DFT results

GaInPSb [R3m] by PBEsol => unit cell volume (hexagonal axes) 324.7 Å³, number of formula units Z 3
SrCuSF [P4/nmm] by HSE06 => unit cell volume 136.1 Å³, number of formula units Z 2
Zn₄Pb₄Se₇Te [P3m1] by PET-OMat-S (machine-learned potential) => unit cell volume (16 atoms) 501.7 Å³, volume per atom 31.36 Å³
HgAuAgP₂ [Cmcm] by r²SCAN+rVV10 => unit cell volume 420.8 Å³, number of atoms in the cell 20
TiGe2 [Immm] by r2SCAN => unit cell volume 95.88 Å³, number of atoms in the cell 6
TiPbSb₂ [R3m] by PBE => volume of the conventional unit cell (hexagonal axes, 12 atoms) 439.8 Å³, volume per atom 36.65 Å³
Cs₈AsPI₂ [C2/m] by r2SCAN => unit cell volume 1391 Å³, number of formula units Z 2
CuCo₂Hf [P3m1] by MACE-MPA-0 (machine-learned potential) => volume of the conventional unit cell 55.66 Å³, number of atoms in the cell 4, volume per atom 13.91 Å³